We ran r²SCAN on TiNb2TaC4 in P2/m and found that its unit cell volume (Z = 1) is 87.62 Å³. When eulytite (bismuth orthosilicate) is calculated with HSEsol, the unit cell volume (76 atoms) is 1072 Å³. We ran r²SCAN on LiWO2 in P-1 and found that its unit cell volume (Z = 4) is 148.6 Å³ and its volume per atom is 9.290 Å³. When YTiSi2O7 in C2, no. 5 is calculated with r2SCAN+U, the unit cell volume is 261.1 Å³ and the number of atoms in the cell is 22. When the yttrium lutetium boride Y2LuB6 in R-3m, no. 166 is calculated with GGA-PBE, the conventional cell volume (hexagonal axes, Z = 3) is 317.9 Å³ and the volume per atom is 11.78 Å³. When UAs in Fm-3m is calculated with LDA, the unit cell volume (Z = 4) is 178.5 Å³ and the volume per atom is 22.31 Å³. We ran r²SCAN on the bismuth mercury fluoride Bi2HgF8 in C2/m, no. 12 and found that its cell volume V (22 atoms) is 302.7 Å³. We ran GGA-PBEsol on Ta3Mo intermetallic in Pmma, no. 51 and found that its unit cell volume (8 atoms) is 135.9 Å³. We ran PET-OMat-S (machine-learned potential) on ordered Ta0.5Nb0.5B in Pm, no. 6 and found that its conventional cell volume (4 atoms) is 45.85 Å³ and its volume per atom is 11.46 Å³. We ran LDA on KYHfTiO6 in F-43m, no. 216 and found that its conventional cell volume (40 atoms) is 484.3 Å³. When Li4C2S5O in P1, no. 1 is calculated with GGA-PBEsol, the unit cell volume (Z = 1) is 215.4 Å³ and the volume per atom is 17.95 Å³. When TlTeI3 in P1, no. 1 is calculated with HSE, the conventional cell volume is 461.4 Å³ and the number of atoms in the cell is 10.